Computed values

monoclinic Ga4SiO8 (C2/m)
functional: r²SCANh
net magnetisation per formula unit: 0.00 μ_B

hexagonal Bi2S3 (bismuth sulfide) (P6_3mc)
functional: rev-vdW-DF2
net moment: 0.00 μB/formula unit

orthorhombic FeMnYO4 (Pnma)
functional: r2SCAN
magnetic moment: 0.00 μB/formula unit

Sr2In2S5 (P-3m1)
functional: r²SCAN+rVV10
total spin moment per formula unit: 0.00 μB

monoclinic Cu4B4TeSe7 (P2)
functional: HSE06
net magnetic moment: 0.00 μB/formula unit

cubic NiKCs2F6 (Fm-3m)
functional: WC
total magnetic moment per formula unit: 1.00 μB

tetragonal Mn2LaGeSi (I4mm)
functional: PBEsol+SOC
remark: other calculations of this phase find no net moment
total spin moment: 3.51 μB per formula unit

rhombohedral CaSb2Te4 (R-3m)
functional: r2SCAN
magnetic moment per formula unit: 0.00 μB

monoclinic BiSb3Te6 (Cm)
functional: r²SCAN+rVV10
magnetic moment: 0.00 μB/formula unit

MgZrCu2 (Fm-3m)
functional: PBE
total spin moment: 0.00 μB/formula unit

tetragonal LiAlB4H16 (P-4)
functional: r²SCAN+rVV10
magnetic moment per formula unit: 0.00 μB

Sr3Lu8O15 (Cm)
functional: HSE06
total spin moment: 0.00 μB/formula unit